Simulation summary

Q: What does PET-OMAD-S (machine-learned potential) give for NiAs-type MgSe (space group P63/mmc)?
A: The frequency of the lowest Γ-point optical mode (negative values denote imaginary frequencies) is 123.6 1/cm, the direction-averaged CLTE at 300 K is 17.00 ppm/K, the linear thermal expansion coefficient perpendicular to the c axis at 300 K is 15.45 ppm/K, the CTE ∥ c at 300 K is 20.09 ppm/K, the Grüneisen coefficient at a temperature of 300 K is 1.655 and the isobaric heat capacity at 300 K is 48.12 J/(mol K).
As measured, MgSe (rock salt, Fm-3m) has a heat capacity of 47.98 J/(mol K) (298 K).

Q: What does r2SCAN give for AgVOF4 (space group P21/c)?
A: The C_v(50 K) is 43.4 J/(mol K), the C_v(100 K) is 79.8 J/(mol K), the C_v(200 K) is 121.1 J/(mol K), the C_v(298 K) is 141.4 J/(mol K), the C_v(600 K) is 163.8 J/(mol K) and the C_v(1000 K) is 170.1 J/(mol K).

Task: estimate the r2SCAN+rVV10 result for C8H6Br2Cl2CuN4 (space group P21/c).
Answer: C_v(50 K) 90 J/(mol K), C_v(100 K) 152 J/(mol K), C_v(200 K) 221 J/(mol K), C_v(298 K) 276 J/(mol K), C_v(600 K) 402 J/(mol K) and C_v(1000 K) 478 J/(mol K)

Q: What does r2SCAN give for BaInSn (space group Imm2)?
A: The energy above hull (E_hull) is 31 meV/atom, the cohesive energy is 3.24 eV/atom, the total density of states (TDOS) at E_F is 0.13 per eV per atom, the bare electronic specific heat coefficient γ is 0.87 mJ/(mol K²), the theoretical density is 5.90 g/cm³ and the formation energy with SOC is -0.675 eV/atom.

Q: What does PBEsol+DMFT give for Mo3Co (space group No. 223)?
A: The Sommerfeld constant is 19.392 mJ/(mol K²).

Task: estimate the r2SCAN result for Ca2MgPt3Ge4 (space group P-4m2).
Answer: energy above hull (E_hull) 52 meV/atom, cohesive energy 4.60 eV/atom, total density of states (TDOS) at E_F 0.45 per eV per atom, bare electronic specific heat coefficient γ 10.5 mJ/(mol K²), theoretical density 8.46 g/cm³ and formation energy with SOC -0.749 eV/atom

Task: estimate the r2SCAN result for HfMn2SiC (space group No. 63).
Answer: energy above hull (E_hull) 200 meV/atom, cohesive energy 5.46 eV/atom, total density of states (TDOS) at E_F 0.50 per eV per atom, bare electronic specific heat coefficient γ 5.90 mJ/(mol K²), theoretical density 8.66 g/cm³ and formation energy with SOC -0.441 eV/atom

Q: What does r2SCAN+U give for tetragonal Ba2CoSi2O7?
A: The C_v(50 K) is 47 J/(mol K), the C_v(100 K) is 106 J/(mol K), the C_v(200 K) is 175 J/(mol K), the C_v(298 K) is 216 J/(mol K), the C_v(600 K) is 269 J/(mol K) and the C_v(1000 K) is 287 J/(mol K).

Q: What does r2SCAN+rVV10 give for amorphous Si82Zr18 oxynitride with 67% N (remark: a learned potential made the glass)?
A: The lattice vibrational entropy at 300 K is 1.48 k_B per atom and the phonon zero-point energy is 103 meV/atom.

Task: estimate the r2SCAN result for NiAlP (space group F-43m).
Answer: frequency of the lowest Γ-point optical mode (negative values denote imaginary frequencies) 261.6 1/cm, direction-averaged CLTE at 300 K 10.97 ppm/K, Grüneisen coefficient at a temperature of 300 K 1.815, isobaric heat capacity at 300 K 66.45 J/(mol K) and third-law entropy at 298.15 K 68.64 J/(mol K)

Q: What does r2SCAN+rVV10 give for AlSiAsS (space group P3m1)?
A: The entropy of lattice vibrations at 50 K is 8.8 J/(mol K), the entropy of lattice vibrations at 100 K is 28.8 J/(mol K), the entropy of lattice vibrations at 200 K is 68.4 J/(mol K), the entropy of lattice vibrations at 298 K is 100.0 J/(mol K), the entropy of lattice vibrations at 600 K is 164.0 J/(mol K) and the entropy of lattice vibrations at 1000 K is 213.6 J/(mol K).

Task: estimate the PET-OMAD-S (machine-learned potential) result for CoBi (space group P63/mmc).
Answer: third-law entropy at 298.15 K 76.20 J/(mol K)

Task: estimate the r2SCAN result for LaCoNi2 (space group R3m).
Answer: energy above hull (E_hull) 96 meV/atom, cohesive energy 4.60 eV/atom, total density of states (TDOS) at E_F 0.55 per eV per atom, bare electronic specific heat coefficient γ 5.16 mJ/(mol K²) and theoretical density 7.45 g/cm³

Task: estimate the PBEsol+DMFT result for Ba3CoC4 (space group No. 12).
Answer: Sommerfeld constant 25.632 mJ/(mol K²)

Task: estimate the r2SCAN result for ScRuAl4 (space group No. 51).
Answer: energy above hull (E_hull) 103 meV/atom, cohesive energy 4.66 eV/atom, total density of states (TDOS) at E_F 0.31 per eV per atom, bare electronic specific heat coefficient γ 4.38 mJ/(mol K²) and theoretical density 4.12 g/cm³

Q: What does r2SCAN give for LaY3Pt8 (space group P3m1)?
A: The energy above hull (E_hull) is 103 meV/atom, the cohesive energy is 6.25 eV/atom, the total density of states (TDOS) at E_F is 0.49 per eV per atom, the bare electronic specific heat coefficient γ is 13.9 mJ/(mol K²), the theoretical density is 14.24 g/cm³ and the formation energy with SOC is -1.083 eV/atom.

Q: What does r2SCAN give for Mg3Ag4In2 (space group No. 164)?
A: The energy above hull (E_hull) is 20 meV/atom, the cohesive energy is 2.53 eV/atom, the total density of states (TDOS) at E_F is 0.20 per eV per atom, the bare electronic specific heat coefficient γ is 4.32 mJ/(mol K²) and the theoretical density is 7.15 g/cm³.

Task: estimate the r2SCAN result for HfZrB3 (space group No. 63).
Answer: energy above hull (E_hull) 16 meV/atom, cohesive energy 7.07 eV/atom, total density of states (TDOS) at E_F 0.23 per eV per atom, bare electronic specific heat coefficient γ 2.70 mJ/(mol K²), theoretical density 8.86 g/cm³ and formation energy with SOC -0.949 eV/atom

Q: What does r2SCAN+rVV10 give for a-(In2O3)0.712(ZnO)0.198(Al2O3)0.09 (remark: a learned potential made the glass)?
A: The lattice vibrational entropy at 300 K is 2.63 k_B per atom and the phonon zero-point energy is 62.3 meV/atom.

Q: What does r2SCAN give for Hf2Ta2Ir (space group No. 139)?
A: The energy above hull (E_hull) is 81 meV/atom, the cohesive energy is 7.57 eV/atom, the total density of states (TDOS) at E_F is 0.91 per eV per atom, the bare electronic specific heat coefficient γ is 10.75 mJ/(mol K²), the theoretical density is 16.49 g/cm³ and the formation energy with SOC is -0.416 eV/atom.

Task: estimate the PET-OMAD-S (machine-learned potential) result for VP2 (vanadium diphosphide) (space group No. 12).
Answer: frequency of the lowest Γ-point optical mode (negative values denote imaginary frequencies) 225.3 1/cm, direction-averaged CLTE at 300 K 6.969 ppm/K, Grüneisen coefficient at a temperature of 300 K 1.251, isobaric heat capacity at 300 K 62.91 J/(mol K) and third-law entropy at 298.15 K 56.58 J/(mol K)

Q: What does PBEsol+DMFT give for Nd2CuO4 (space group I4/mmm) (on the lattice of Dy2CuO4)?
A: The Sommerfeld constant is 2.926 mJ/(mol K²).

Q: What does r2SCAN give for La12YSn3 (space group No. 123)?
A: The energy above hull (E_hull) is 29 meV/atom, the cohesive energy is 4.21 eV/atom, the total density of states (TDOS) at E_F is 1.19 per eV per atom, the bare electronic specific heat coefficient γ is 45.0 mJ/(mol K²) and the theoretical density is 6.58 g/cm³.

Q: What does PBEsol+DMFT give for YNiZnSi2 (100) (space group No. 119) (7.8 Å film)?
A: The Sommerfeld constant is 8.100 mJ/(mol K²).